Simulation summary

r2SCAN+D3(BJ)+SOC run on ordered Ti0.8Zr0.2 (I4/m) finished: formation energy = 0.1 eV/atom
r2SCAN meta-GGA run on Sr2ScPt4Si3 (P-4m2) finished: permittivity at 633 nm (ε1) = -3.5, permittivity at 633 nm (ε2) = 9.5
r2SCAN meta-GGA run on Zr5Si4(001) surface (P41212), terminated by Zr over Si finished: work function = 4.1 eV
r2SCAN and r2SCAN+rVV10 run on NaErCl4 (P2/c) finished: highest polar longitudinal frequency = 315 cm-1
r2SCAN meta-GGA run on SrZn(CN2)2 (Cmcm) finished: hole mass (along c) = 0.93 m_e, hole mass (along b) = 1.9 m_e, hole mass (along a) = 8.0 m_e
r2SCAN meta-GGA run on NbMoN (P4/nmm) finished: volume = 12 Å³/atom
HSE06 hybrid DFT run on amorphous Hf2Si2O5N2, Mo on Hf's site, mean over sites (remark: this method failed its lab check in oxides; a learned potential made the glass) finished: effective correlation energy U (charge +1) = 0.80 eV, effective correlation energy U (charge 0) = 1.02 eV
r2SCAN meta-GGA run on Sc3TiN4 (Pm-3m) finished: volume = 11 Å³/atom